Simulation summary

According to DFT-r2SCAN, Y₄BSeS₂ (I4̄m2) has a shear modulus of 61.7 GPa, a Young's modulus of 150 GPa, a Poisson ratio of 0.21, a density of 4.89 g/cm³, a hydrostatic bulk modulus of 87.2 GPa and a universal anisotropy index of 0.53.

According to DFT-r2SCAN, TlAg(CO₃)₂ (R3̄) has a gap slope with pressure of -17.4 meV/GPa, a calculated gap slope with log volume of 1.22 eV and a hydrostatic bulk modulus of 69.8 GPa.